First-principles data

1. LaAsS (space group I4/mmm): r2SCAN energy above hull 49 meV/atom, cohesive energy 5.11 eV/atom, states at Fermi level 0.09 per eV per atom, unenhanced Sommerfeld coefficient 0.63 mJ/(mol K²), density 5.73 g/cm³
2. orthorhombic Sc5Bi2As2 (space group #64): r2SCAN energy above hull 59 meV/atom, cohesive energy 4.45 eV/atom, states at Fermi level 0.60 per eV per atom, unenhanced Sommerfeld coefficient 12.69 mJ/(mol K²), density 6.42 g/cm³, formation energy with spin-orbit coupling -1.053 eV/atom
3. monoclinic U3Hf2ZrN6 (space group #12): r2SCAN energy above hull 1 meV/atom, cohesive energy 7.08 eV/atom, states at Fermi level 0.35 per eV per atom, unenhanced Sommerfeld coefficient 10.0 mJ/(mol K²), density 13.09 g/cm³, formation energy with spin-orbit coupling -1.796 eV/atom
4. tetragonal Zr2SiAsTe2 (space group #115): r²SCAN+rVV10 energy above hull 14 meV/atom, cohesive energy 5.12 eV/atom, states at Fermi level 0.23 per eV per atom, unenhanced Sommerfeld coefficient 3.24 mJ/(mol K²), density 6.42 g/cm³, formation energy with spin-orbit coupling -0.976 eV/atom
5. orthorhombic Sr3La3Ge4 (space group #38): r2SCAN energy above hull 80 meV/atom, cohesive energy 4.03 eV/atom, states at Fermi level 0.21 per eV per atom, unenhanced Sommerfeld coefficient 4.9 mJ/(mol K²), density 5.31 g/cm³
6. tetragonal HfFeAl5 (space group #123), biaxially strained by -1.2% in the (110) plane: PBEsol+DMFT electronic heat capacity coefficient γ 7.686 mJ/(mol K²)
7. orthorhombic CaZnGa (space group #62): r2SCAN energy above hull 5 meV/atom, cohesive energy 2.62 eV/atom, states at Fermi level 0.45 per eV per atom, unenhanced Sommerfeld coefficient 3.18 mJ/(mol K²), density 4.69 g/cm³
8. orthorhombic Ir6Ga5Al (space group #71): r2SCAN energy above hull 15 meV/atom, cohesive energy 5.57 eV/atom, states at Fermi level 0.27 per eV per atom, unenhanced Sommerfeld coefficient 7.6 mJ/(mol K²), density 15.35 g/cm³, formation energy with spin-orbit coupling -0.497 eV/atom
9. triclinic CuNb3O8 (space group #2): r²SCAN, harmonic ratio of the lowest phonon gap's upper edge to its lower (1 if there is no gap) by r2SCAN 1, zero-point energy by r2SCAN 68.0 meV per atom, vibrational entropy at 298 K by r2SCAN 242 J/(mol K)
10. hexagonal NiWP2 (space group #194): PBEsol+DMFT electronic heat capacity coefficient γ 2.484 mJ/(mol K²)
11. rhombohedral SbAsTeSe2 (space group #160): r²SCAN+rVV10 isochoric heat capacity (50 K) 62.5 J/(mol K), isochoric heat capacity (100 K) 101.0 J/(mol K), isochoric heat capacity (200 K) 118.0 J/(mol K), isochoric heat capacity (298 K) 121.5 J/(mol K), isochoric heat capacity (600 K) 124.0 J/(mol K), isochoric heat capacity (1000 K) 124.5 J/(mol K)
12. orthorhombic La2AuGe3 (space group #44): r2SCAN energy above hull 11 meV/atom, cohesive energy 4.70 eV/atom, states at Fermi level 0.55 per eV per atom, unenhanced Sommerfeld coefficient 7.74 mJ/(mol K²), density 8.02 g/cm³, formation energy with spin-orbit coupling -0.892 eV/atom
13. V2AlC MAX phase (space group P63/mmc): r²SCAN, quasi-harmonic to first order, at constant pressure, with the electrons' part, if any heat capacity at constant pressure at 300 K by r2SCAN 78.0 J/(mol K)
14. Y3Zn3Ga2 (space group Cmcm): r2SCAN energy above hull 44 meV/atom, cohesive energy 3.38 eV/atom, states at Fermi level 0.41 per eV per atom, unenhanced Sommerfeld coefficient 7.68 mJ/(mol K²), density 6.03 g/cm³
15. ZrRh2Ga (space group Fm-3m): PBEsol+DMFT electronic heat capacity coefficient γ 10.652 mJ/(mol K²)
16. KSmTe2 (space group R-3m): r²SCAN+rVV10 isochoric heat capacity (50 K) 53.2 J/(mol K), isochoric heat capacity (100 K) 83.2 J/(mol K), isochoric heat capacity (200 K) 95.2 J/(mol K), isochoric heat capacity (298 K) 97.6 J/(mol K), isochoric heat capacity (600 K) 99.2 J/(mol K), isochoric heat capacity (1000 K) 99.6 J/(mol K)
17. Hf2Mo2C3N (space group Pmmm): PBEsol+DMFT electronic heat capacity coefficient γ 10.752 mJ/(mol K²)
18. tetragonal Cs2PdCl4 (space group #123): r²SCAN+rVV10 vibrational entropy (50 K) 63.0 J/(mol K), vibrational entropy (100 K) 135.8 J/(mol K), vibrational entropy (200 K) 235.2 J/(mol K), vibrational entropy (298 K) 299.6 J/(mol K), vibrational entropy (600 K) 418.6 J/(mol K), vibrational entropy (1000 K) 507.5 J/(mol K)
19. tetragonal La2RuCuN (space group #123): r2SCAN energy above hull 110 meV/atom, cohesive energy 5.18 eV/atom, states at Fermi level 0.39 per eV per atom, unenhanced Sommerfeld coefficient 4.55 mJ/(mol K²), density 7.28 g/cm³
20. hexagonal Ta3S4 (space group #176): r2SCAN energy above hull 22 meV/atom, cohesive energy 6.24 eV/atom, states at Fermi level 0.44 per eV per atom, unenhanced Sommerfeld coefficient 7.21 mJ/(mol K²), density 8.30 g/cm³, formation energy with spin-orbit coupling -1.138 eV/atom
21. ZrZn11 (space group I41/amd): r2SCAN energy above hull 45 meV/atom, cohesive energy 1.94 eV/atom, states at Fermi level 0.23 per eV per atom, unenhanced Sommerfeld coefficient 6.6 mJ/(mol K²), density 7.64 g/cm³
22. triclinic CoCrV4O12 (space group #1): r²SCAN+U vibrational entropy (50 K) 27 J/(mol K), vibrational entropy (100 K) 90 J/(mol K), vibrational entropy (200 K) 230 J/(mol K), vibrational entropy (298 K) 347 J/(mol K), vibrational entropy (600 K) 607 J/(mol K), vibrational entropy (1000 K) 823 J/(mol K)
23. Sr2Rh4BiAs3 (space group P-4m2): r2SCAN energy above hull 110 meV/atom, cohesive energy 4.33 eV/atom, states at Fermi level 0.53 per eV per atom, unenhanced Sommerfeld coefficient 12.6 mJ/(mol K²), density 8.47 g/cm³, formation energy with spin-orbit coupling -0.687 eV/atom
24. tetragonal BaYZrPdAu (space group #139): PET-MAD, harmonic, on a structure that the potential relaxed and DFT didn't ratio of the lowest phonon gap's upper edge to its lower (1 if there is no gap) by a learned potential 1, zero-point energy by a learned potential 16.7 meV per atom, vibrational entropy at 298 K by a learned potential 250.5 J/(mol K)